First-principles data

Measurements on COS (R3m) find a = 6.21, c = 5.87 Å (F0_2, below 135 K). When COS in R3m, no. 160 is calculated with HSE06+D3, the cell parameter a is 6.354 angstrom, the length of lattice vector c is 5.883 angstrom, the volumetric mass density is 1.454 g cm⁻³ and the mean nearest-neighbour distance is 1.290 angstrom.
When CaIrO3 in Pnma is calculated with HSE06 hybrid DFT, the calculated E_g^dir is 0.39 eV.
When a statistically disordered mixed crystal of LiNb0.5Ta0.5O3 in R3c, no. 161 is calculated with r2SCAN meta-GGA, the mean atomic volume is 10.5 A^3/atom.
When Rb3CoCl5 in I4/mcm is calculated with r2SCAN+U+rVV10, the E_hull is 0.0 meV/atom and the volumetric mass density is 3.10 g cm⁻³.
We ran r2SCAN meta-GGA on AgTeF6 in P-31c, no. 163 and found that its wavelength of the dip in R(λ) is 490 nm and its reflectivity at the dip wavelength is 0.0 %.
We ran r2SCAN meta-GGA on Zr2ON2 in I4/mmm, no. 139 and found that its electric field gradient (EFG) V_zz at zirconium nuclei is 1.29 ×10²¹ V/m², its asymmetry parameter η of the Zr EFG tensor is 0.00, its magnitude of e²qQ/h at the Zr site is 5.51 MHz, its highest Zr NQR frequency is 1.65 MHz, its electric field gradient (EFG) V_zz at oxygen nuclei is 0.125 ×10²¹ V/m² and its asymmetry parameter η of the O EFG tensor is 0.00.
When RbLiSO3·2H2O in Cm, no. 8 is calculated with r2SCAN meta-GGA, the m_e* is 1.80 m_0.
We ran HSE06 + spin-orbit coupling on electrons in NaSH in P21/m and found that its maximum PF/τ at 300 K with a Seebeck coefficient of at least 100 μV/K in magnitude is 2.5 ×10¹⁰ W/(m K² s), its maximum PF/τ at 600 K with a Seebeck coefficient of at least 100 μV/K in magnitude is 7.1 ×10¹⁰ W/(m K² s) and its maximum PF/τ at 900 K with a Seebeck coefficient of at least 100 μV/K in magnitude is 18 ×10¹⁰ W/(m K² s).
When the rubidium thallium chloride RbTl5Cl6 in C2/m, no. 12 is calculated with r2SCAN + spin-orbit coupling, the magnitude of the valence-band spin splitting is 0.00 meV, the k-linear spin-splitting coefficient of the valence band is 0.00 eV Å, the conduction-electron spin splitting is 0.00 meV and the spin-splitting coefficient α_CB is 0.00 eV Å.
When intermetallic DyCoIn5 in P4/mmm, no. 123 is calculated with r2SCAN meta-GGA, the average interband ε₂ between 800 and 2500 nm is 30.
When the potassium indium phosphide K3InP2 in Ibam, no. 72 is calculated with r2SCAN+rVV10, the electric field gradient (EFG) V_zz at indium nuclei is 0.42 ×10²¹ V/m², the asymmetry parameter η of the In EFG tensor is 0.08, the magnitude of e²qQ/h at the In site is 7.76 MHz, the highest In NQR frequency is 1.29 MHz, the electric field gradient (EFG) V_zz at phosphorus nuclei is -6.58 ×10²¹ V/m² and the asymmetry parameter η of the P EFG tensor is 0.07.
We ran r2SCAN meta-GGA on intermetallic MgPdZn in Cmcm, no. 63 and found that its compression modulus is 101 GPa.
We ran r2SCAN meta-GGA on La8Sn5Sb in I-4 and found that its intraband plasma frequency is 1.23 eV, its rms band velocity at the Fermi level is 1.39 ×10⁵ m/s, its electrical resistivity times electron MFP is 50.0 ×10⁻¹⁶ Ω m², its min. plasma freq. is 1.21 eV, its highest plasma frequency ω_p in any direction is 1.24 eV and its ρ_0λ along the best axis is 48.8 ×10⁻¹⁶ Ω m².
We ran r2SCAN+rVV10 on the (0 1 0) surface plane of MgSrBaSbP in Cmc21, no. 36 (Ba-terminated, with P beneath) and found that its surface formation energy is 0.79 J/m^2.
When negative charge carriers (e⁻) in Zn2BaSi2O7 in Cmcm, no. 63 is calculated with HSE06 + spin-orbit coupling, the thermopower at 300 K for a doping level of 1e+18 cm⁻³ is -383 μV/K, the thermopower at 300 K for a doping level of 1e+19 cm⁻³ is -194 μV/K and the thermopower at 300 K for a doping level of 1e+20 cm⁻³ is -58 μV/K.
We ran rMS-RPBEl on K2Ca2BiAs in P4mm and found that its heat of formation is -0.75 eV per atom.
We ran r2SCAN meta-GGA on the copper palladium sulfide CuPd2S4 in Fd-3m, no. 227 and found that its electron occupation of the 3d subshell per copper atom is 9.6, its normalized first moment of the occupied Cu 3d projected density of states about E_F is -2.91 eV, its electron occupation of the 4d subshell per palladium atom is 8.6, its normalized first moment of the occupied Pd 4d projected density of states about E_F is -4.35 eV, its electron occupation of the 3p subshell per sulfur atom is 4.5 and its normalized first moment of the occupied S 3p projected density of states about E_F is -4.21 eV.
We ran r2SCAN+rVV10 on the magnesium cadmium telluride MgCdTe2 in Pmn21, no. 31 and found that its 1D u_rms(Mg) at 298 K is 0.153 angstrom, its 1D u_rms(Cd) at 298 K is 0.164 angstrom and its 1D u_rms(Te) at 298 K is 0.142 angstrom.
We ran r2SCAN + spin-orbit coupling on CsBiNb2O7 in Pmc21 and found that its magnitude of the valence-band spin splitting is 15 meV, its conduction-electron spin splitting is 0.00 meV and its spin-splitting coefficient α_CB is 0.10 eV Å.
We ran HSE06 hybrid DFT on the H(i)–Hf(Si) center in α-quartz SiO2 in P3221, no. 154 (remark: shallow levels aren't counted) and found that its highest stable charge state is 1 e and its lowest stable charge state is -1 e.
We ran r2SCAN meta-GGA on Ag7O11N in Fmm2, no. 42 and found that its intraband plasma frequency is 2.24 eV, its rms band velocity at the Fermi level is 2.42 ×10⁵ m/s, its electrical resistivity times electron MFP is 25.7 ×10⁻¹⁶ Ω m², its min. plasma freq. is 2.03 eV, its highest plasma frequency ω_p in any direction is 2.34 eV and its ρ_0λ along the best axis is 23.7 ×10⁻¹⁶ Ω m².
We ran r2SCAN meta-GGA on intermetallic HfFeRhAl in F-43m, no. 216 and found that its bulk-to-shear modulus ratio is 1.52, its longitudinal wave speed c_L is 5.61 km s⁻¹, its shear sound velocity is 3.32 km s⁻¹, its average sound velocity is 3.68 km s⁻¹, its Debye temperature (Θ_D) is 450 K and its κ_L,min is 1.2 W/(m·K).
We ran r2SCAN meta-GGA on NaGdRe4O16·4H2O in P-4n2, no. 118 and found that its hole effective mass in the ab plane is 19 m_0 and its m*_h,∥c is 28 m_0.
We ran r2SCAN meta-GGA on HfTiMnIn in P4mm and found that its shortest Ti–Mn distance is 2.63 angstrom, its shortest Hf–Mn distance is 2.83 angstrom and its shortest Ti–In distance is 2.94 angstrom.
When a H(i) center in cadmium zinc telluride CdZnTe2 in R3m, no. 160 is calculated with r2SCAN+rVV10 with HSE06 band edges, the trap level E_t − E_v (+/−) is 0.87 eV and the trap depth E_c − E_t (+/−) is 0.82 eV.
When largely disordered Pb3Pt on amorphous ZrO2 with 7 O/nm² between them is calculated with r2SCAN meta-GGA (remark: a learned potential made the glass; this method failed its lab check), the effective work function is 4.892 eV.
We ran r2SCAN+rVV10 on the (0 0 1) surface plane of C26H36Cd2N2S6 in P-1, no. 2 (H-terminated, with CH4 (out of CdCH6), C (out of CS) and CNH2 beneath, from the bulk band edges) and found that its VBM depth below vacuum is 3.93 eV.
We ran r2SCAN+rVV10 on Am2OI3 in C2/m, no. 12 and found that its ρλ along the worst axis is 442 ×10⁻¹⁶ Ω m² and its transport spin polarization P_t is 100 %.
When intermetallic Nb6CrGa in Pm-3, no. 200 is calculated with r2SCAN meta-GGA, the interband imaginary permittivity ε″ at 3 eV is 17 and the interband imaginary permittivity ε″ at 5 eV is 11.
When C5H5NTe3 in P-1, no. 2 is calculated with rVV10, the compression modulus is 13 GPa.
We ran HSE06 hybrid DFT on a Sc(Nb) center (site 1 of 2) in beta-NbBiO4 (1 out of 4) and found that its calculated HOMO-LUMO energy gap ΔE_HL is 1.924 eV.
We ran r2SCAN meta-GGA on Cu3CdTi4O12 in Im-3 and found that its conduction-band density-of-states effective mass is 5.7 m_0, its conduction-band effective DOS at 300 K is 3.4e+20 cm^-3, its energy offset of the next same-spin conduction band is 0.04 eV, its hole mass is 2.8 m_0, its effective hole mass for density of states calculations is 6.0 m_0 and its effective density of states at the valence band edge at 300 K is 3.7e+20 cm^-3.